Computed values

| crystal | symmetry | system | functional | electronic permittivity, as AMSET was given it |
|---|---|---|---|---|
| M'-yttrium tantalate | - | - | perturbation theory (r2SCAN) | 4.3 |
| cadmium stannate | Pbam | - | perturbation theory (r2SCAN) | 4.7 |
| In4Se3 | Pnnm | temperature: 600, bands: hse06, carriers: electrons, doping: 19 | perturbation theory (r2SCAN) | 13.0 |
| Y3GaS6 | R3 | - | perturbation theory (r2SCAN) | 6.4 |
| Ge2As3P | Cm | temperature: 900, bands: hse06, carriers: holes, doping: 19 | perturbation theory (r2SCAN) | 12.3 |
| SnGeTe2 | R3m | temperature: 300, bands: hse06, carriers: electrons, doping: 19 | perturbation theory (r2SCAN) | 39.5 |
| SrAg2GeSe4 | I222 | - | perturbation theory (r2SCAN) | 7.2 |
| K2TeSe3 | P21/c | - | perturbation theory (r2SCAN) | 4.3 |